When monoclinic AlAs3GaIn3N2 in #8 is calculated with SevenNet-l3i5 (machine-learned potential), the unit cell volume (20 atoms) is 409.6 Å³ and the volume per atom is 20.48 Å³.